Simulation summary

## TaReO6 in Cmme
DFT-r2SCAN results
magnetic moment: 0.00 μB per formula unit

## orthorhombic rubidium nickel phosphide Rb₂NiP₂ in Cmcm
r2SCAN+rVV10 results
total magnetic moment: 0.59 μB per formula unit

## triclinic Co₅V₃TiScLi₃Ge₅ in P1
r2SCAN+rVV10 results
magnetic moment: 0.00 μB per formula unit

## monoclinic silver selenide Ag₄Se in P2₁
r2SCAN+rVV10 results
net magnetic moment: 0.00 μB/formula unit

## monoclinic CsSeO₃ in Cc
r2SCAN+rVV10 results
magnetic moment: 0.00 μB/formula unit

## SrCaRhH6 in F-43m
DFT-PBEsol results
magnetic moment: 0.00 μB/formula unit

## PbBrF in P4/nmm
optB86b-vdW results
magnetic moment: 0.00 μB per formula unit

## BaB2O4 in Pbcn
r2SCAN+rVV10 results
magnetic moment: 0.00 μB per formula unit

## Ni6B5 in C2
DFT-r2SCAN results
total magnetic moment per formula unit: 0.00 μB

## orthorhombic bismuth tin oxide Bi₂SnO₅ in Pnma
r2SCAN+rVV10 results
total magnetic moment: 0.00 μB per formula unit

## monoclinic FeMn₃B₃C in Pm
DFT-PBEsol results
remark: another spin order may be lower
total magnetic moment per formula unit: 6.29 μB

## rhombohedral beryllium boride Be₅B₁₂ in R3m
SCAN results
total spin moment: 0.00 μB/formula unit